Calculated properties

a-Al–O (40 at.% Al and 60 at.% O), C(i), mean of the sampled sites, Fermi energy at the valence band edge, relative to graphitic carbon; DFT (r2SCAN) (remark: the same calculation in HSE06 failed its lab check; a learned potential made the glass); E_f (q = +3) 0.39 eV; E_f (q = +2) 0.03 eV; E_f (q = +1) 2.66 eV; E_f (q = 0) 4.81 eV; E_f (q = -1) 7.79 eV; E_f (q = -2) 11.23 eV
a-Al–Hf–O (25 at.% Al, 12.5 at.% Hf and 62.5 at.% O), K(i), average over sites, Fermi level at the valence band maximum, chemical potential of K set to bcc metal; DFT (r2SCAN) (remark: the same calculation in HSE06 failed its lab check; a learned potential made the glass); E_f (q = +1) -2.26 eV; E_f (q = 0) 1.94 eV